DFT results

Pt9CdIn2 (P-3m1, no. 164) was studied in HSEsol+SOC, where its volume equals 15.6 Å³ per atom. CO2 (carbon dioxide) (P42/mnm, no. 136) was studied in HSE06+D3, where its theoretical band gap equals 8.32 eV. Within DFT-r2SCAN, Nd10Au3As8O10 (I4/m, no. 87) is found to have a states at the Fermi level per eV per atom of its element (Nd 5d) of 0.016, a states at the Fermi level per eV per atom of its element (Au 5d) of 0.074, a states at the Fermi level per eV per atom of its element (As 4s) of 0.018, a states at the Fermi level per eV per atom of its element (As 4p) of 0.12 and a states at the Fermi level per eV per atom of its element (O 2p) of 0.002. MoFe2 (Fd-3m, no. 227) was studied in DFT-r2SCAN, where its field gradient Vzz (Mo) equals 0.00 ×10²¹ V/m², its field gradient Vzz (Fe) equals -4.19 ×10²¹ V/m² and its field gradient's asymmetry (Fe) equals 0.00. Sr2PtBr8 (C2/m, no. 12) was studied in r2SCAN+rVV10 shifted to the HSE06 gap, where its refractive index at 589 nm (at 22° from a) equals 2.16, its refractive index at 589 nm (along b) equals 2.25 and its refractive index at 589 nm (at 25° from c) equals 2.38. Within DFT-r2SCAN, SrCa2LaRu (P4/mmm, no. 123) is found to have a density of states within about 0.2 eV of the Fermi level of 0.842 states/eV per atom, a Drude plasma energy (mean over directions) of 2.772 eV, a Drude plasma energy (in the basal plane) of 2.635 eV, a Drude plasma energy (along c) of 3.029 eV, a resistivity times mean free path, ρλ (mean over directions) of 24.56 10⁻¹⁶ Ω m² and a resistivity times mean free path, ρλ (in the basal plane) of 24.89 10⁻¹⁶ Ω m². Within r2SCAN+rVV10, Fm-3m TbTe(100) on I-42d ZnSnAs2(100) (remark: this method failed a lab check: work of separation) is found to have a work of separation of 0.904 J/m². Within r2SCAN+rVV10, a fcc Cu(111)/orthorhombic Ca2Ge(100) junction, fit 2 is found to have a shortest distance across of 2.45 Å and an interface dipole of 2.93 eV. S_{Cl} in WO2Cl2 (tungsten dichloride dioxide) (Pmc21, no. 26) was studied in r2SCAN+rVV10 with HSE06 band edges (remark: further charges may be stable), where its zero phonon line (hole capture at charge -1) equals 2.04 eV, its relaxation energy (hole capture at charge -1) equals 0.83 eV, its mean phonon energy (hole capture at charge -1) equals 53 meV, its lower bound on the Huang Rhys factor (hole capture at charge -1) equals 15.6, its classical barrier to nonradiative capture (hole capture at charge -1) equals 0.45 eV and its emission peak if radiative (hole capture at charge -1) equals 1.21 eV. Within DFT-PBEsol, Sc5GaN6 (C2/m) is found to have a hole mass (harmonic mean over directions) of 0.391 m_e. Within r2SCAN+rVV10, an α-SnWO4(010)/hexagonal MoSe2(0001) junction is found to have a work of separation of 0.205 J/m², a shortest distance across of 3.51 Å and an interface dipole of -0.0323 eV. Mg2In (P-62m, no. 189) was studied in DFT-r2SCAN, where its resistivity rise at 300 K equals 0.35 % per K, its resistivity at 77 K equals 2.6 μΩ cm, its current weighted mean free path at 300 K equals 12 nm, its Drude lifetime at 300 K equals 9.7 fs, its electronic thermal conductivity by Wiedemann Franz at 300 K equals 56 W/(m K) and its plasma energy equals 6.2 eV.